Task: estimate the DFT-r2SCAN result for MgFe₆Ge₆ in P6/mmm, no. 191.
Answer: vibrational free energy (50 K) 35 meV/atom, vibrational free energy (100 K) 32 meV/atom, vibrational free energy (200 K) 17 meV/atom, vibrational free energy (298 K) -9 meV/atom, vibrational free energy (600 K) -131 meV/atom and vibrational free energy (1000 K) -352 meV/atom